Simulation summary

crystal; space group; case; functional; result
CoOsP6; C2/m; -; PBE; energy of formation -0.42 eV per atom
monoclinic ordered Sn0.5Ge0.5Se2; P2/m; freestanding sheet, layer count 1; PBE+D3(BJ); cleavage energy 0.38 J/m²
rhombohedral ordered Mg0.5Zn0.5Se; R-3m; -; SevenNet-l3i5 (machine-learned potential); "elastic constant C11 99.95 GPa; elastic constant C12 65.00 GPa; elastic constant C13 43.35 GPa; elastic constant C33 115.5 GPa; elastic constant C44 9.49 GPa"
rutile vanadium(IV) oxide; P42/mnm; -; LDA; "density of states within about 0.2 eV of the Fermi level 0.692 states/eV per atom; spin polarisation near the Fermi level 39.87 %; largest spin moment on one atom 0.727 μB"